First-principles data

Crystal; Space group; Theory; Result
triclinic Li4SnP6O18; P1, #1; r2SCAN meta-GGA; "unit cell volume (Z = 1) 339.6 Å³; volume per atom 11.71 Å³"
AlGeSe; P63mc; r2SCAN+rVV10; unit cell volume (12 atoms) 290.2 Å³
CuAu6Zn2; P42/mnm; r2SCAN meta-GGA; "unit cell volume 288.4 Å³; number of atoms in the cell 18"
tetragonal LaY3Ni4Si4; P4mm, #99; DFT (PBE); unit cell volume (Z = 1) 220.6 Å³